{"formula": "RbTiSeS2", "sg": "P-1", "xc": "r2SCAN+rVV10 shifted to the HSE06 gap", "RI (long-wavelength limit)": 2.55, "high-frequency relative permittivity": 6.50, "n(589 nm)": 3.08, "optical birefringence (λ → ∞)": 0.568, "birefringence (λ = 589 nm)": 1.181, "direct absorption edge (α = 1 μm⁻¹) [eV]": 1.92}